* chalcopyrite MgSnP2, interstitial phosphorus, in the growth that favours it most: r²SCAN with HSE06 band edges (remark: further charges may be stable) defect formation energy ΔHD,q (q = +3, EF = EV) 1.29 eV, defect formation energy ΔHD,q (q = +2, EF = EV) 1.51 eV, defect formation energy ΔHD,q (q = +1, EF = EV) 1.63 eV, defect formation energy ΔHD,q (q = 0, EF = EV) 2.38 eV, defect formation energy ΔHD,q (q = -1, EF = EV) 3.72 eV